Simulation summary

Task: estimate the r2SCAN+rVV10 result for Bi4Au4Ba3 [No. 71].
Answer: calculated electronic band gap 0.00 eV

Q: What does r2SCAN shifted to the HSE06 gap give for YLi2SbS4 [No. 74]?
A: The refractive index along the a axis at 589 nm is 3.07, the b-axis refractive index at 589 nm is 3.00 and the refractive index at 589 nm for light polarized along c is 2.99.